Computed values

According to HSE06 + spin-orbit coupling, the ZnSe–InGaP (In content 68.75%) heterointerface on Ge0.875Sn0.125(110) has an E_v(first layer) - E_v(second layer) of -0.424 eV, a theoretical energy gap of the first layer of 2.10 eV and a theoretical energy gap of the second layer of 1.59 eV.

At the HSE06 + spin-orbit coupling level, the InAlP (In content 75%)–GaPSb (Sb content 25%) heterointerface on GaAs(001) shows an E_v(first layer) - E_v(second layer) of -0.579 eV, a theoretical energy gap of the first layer of 2.002 eV and a theoretical energy gap of the second layer of 1.469 eV.

At the a dielectric-dependent hybrid + spin-orbit coupling level, the PbZr0.5Hf0.5O3–BaSnO3 heterointerface on BaSnO3(001) shows an E_v(first layer) - E_v(second layer) of 1.18 eV, a theoretical energy gap of the first layer of 3.43 eV and a theoretical energy gap of the second layer of 3.03 eV.

According to HSE06 + spin-orbit coupling, the Ge–Zn0.625Cd0.375S0.375Se0.625 heterointerface on GaAs(110) has an E_v(first layer) - E_v(second layer) of 1.585 eV, a theoretical energy gap of the first layer of 0.711 eV and a theoretical energy gap of the second layer of 2.113 eV.

According to HSE06 + spin-orbit coupling, the In0.6875Al0.3125P0.875Sb0.125–MgS0.25Se0.4375Te0.3125 heterointerface on InP(110) has an E_v(first layer) - E_v(second layer) of 0.867 eV, a theoretical energy gap of the first layer of 1.454 eV and a theoretical energy gap of the second layer of 2.831 eV.

At the a dielectric-dependent hybrid + spin-orbit coupling level, β-Ga2O3/β-AlIn0.5Ga0.5O3 on β-AlIn0.5Ga0.5O3(−201) (remark: this method failed a lab check: barrier for holes) shows an E_v(first layer) - E_v(second layer) of -0.136 eV.

According to a dielectric-dependent hybrid + spin-orbit coupling, the Sr0.5Pb0.5Hf0.5Ti0.5O3–CaHf0.5Ti0.5O3 heterointerface on SrTiO3(001) has an E_v(first layer) - E_v(second layer) of 1.210 eV, a theoretical energy gap of the first layer of 3.354 eV and a theoretical energy gap of the second layer of 4.915 eV.

At the a dielectric-dependent hybrid + spin-orbit coupling level, PbTiO3/LaGaO3 on PbTiO3(001) shows an E_v(first layer) - E_v(second layer) of 1.18 eV, a theoretical energy gap of the first layer of 2.47 eV and a theoretical energy gap of the second layer of 5.66 eV.

According to HSE06 + spin-orbit coupling, the In0.5625Al0.4375As0.125P0.25Sb0.625–In0.3125Al0.6875P0.3125Sb0.6875 heterointerface on GaSb(001) has an E_v(first layer) - E_v(second layer) of 0.028 eV, a theoretical energy gap of the first layer of 1.051 eV and a theoretical energy gap of the second layer of 1.275 eV.

At the a dielectric-dependent hybrid + spin-orbit coupling level, the SrHfO3–KNb0.5Sb0.5O3 heterointerface on KNbO3(001) shows an E_v(first layer) - E_v(second layer) of 0.0365 eV, a theoretical energy gap of the first layer of 6.32 eV and a theoretical energy gap of the second layer of 4.42 eV.

At the a dielectric-dependent hybrid + spin-orbit coupling level, the β-(Al0.125Ga0.875)2O3–β-(In0.125Ga0.875)2O3 heterointerface on β-Ga2O3(−201) (remark: this method failed a lab check: barrier for holes) shows an E_v(first layer) - E_v(second layer) of -0.167 eV.

According to a dielectric-dependent hybrid + spin-orbit coupling, the β-Ga2O3–β-(Al0.125Ga0.875)2O3 heterointerface on β-Al0.75Ga1.25O3(010) (remark: this method failed a lab check: barrier for holes) has an E_v(first layer) - E_v(second layer) of -0.0249 eV.

According to a dielectric-dependent hybrid + spin-orbit coupling, β-In0.25Ga1.75O3/β-Al0.5In0.25Ga1.25O3 on β-Al0.5In0.25Ga1.25O3(010) (remark: this method failed a lab check: barrier for holes) has an E_v(first layer) - E_v(second layer) of -0.122 eV.

According to HSE06 + spin-orbit coupling, the AlPSb (Sb content 31.25%)–AlPSb (Sb content 56.25%) heterointerface on InP(001) has an E_v(first layer) - E_v(second layer) of -0.083 eV, a theoretical energy gap of the first layer of 1.234 eV and a theoretical energy gap of the second layer of 1.367 eV.

According to HSE06 + spin-orbit coupling, the AlAsP (P content 12.5%)–Ge heterointerface on GaAs(110) has an E_v(first layer) - E_v(second layer) of -1.310 eV, a theoretical energy gap of the first layer of 1.987 eV and a theoretical energy gap of the second layer of 0.711 eV.

At the HSE06 + spin-orbit coupling level, the Zn0.375Cd0.625S0.0625Se0.9375–AlAsSb (Sb content 50%) heterointerface on ZnS0.3125Te0.6875(110) shows an E_v(first layer) - E_v(second layer) of -1.01 eV, a theoretical energy gap of the first layer of 1.66 eV and a theoretical energy gap of the second layer of 1.47 eV.